| Compound | Space group | Method | Result |
|---|---|---|---|
| AcMgGeBr | R$\bar{3}$m, no. 166 | r2SCAN+rVV10 | electron eff. mass (ab plane) 0.51 mₑ; c-axis electron effective mass 0.70 mₑ |
| Ac$_2$TcO$_5$ | I4/m, no. 87 | r2SCAN | electron eff. mass (ab plane) 6.8 mₑ; c-axis electron effective mass 10 mₑ |
| Hg2CdGeF6 | C2/m | r2SCAN+rVV10 | electron effective mass along a 0.39 mₑ; electron mass parallel to the b-axis 0.61 mₑ; electron effective mass perpendicular to the ab plane 1.0 mₑ |
| Ga$_2$Te$_2$S | Imm2, no. 44 | r2SCAN+rVV10 | electron mass parallel to the b-axis 0.21 mₑ; electron effective mass along a 0.31 mₑ; c-axis electron effective mass 0.94 mₑ |